First-principles data

At the hybrid DFT (HSE06) level, AsLa<sub>2</sub>P (space group P4/mmm, No. 123) shows a computed band-gap energy of 0.00 eV.
At the r2SCAN+U level, Li<sub>3</sub>Mn<sub>3</sub>O<sub>10</sub>Ti<sub>2</sub> (space group P-1, No. 2) shows a computed band-gap energy of 1.46 eV.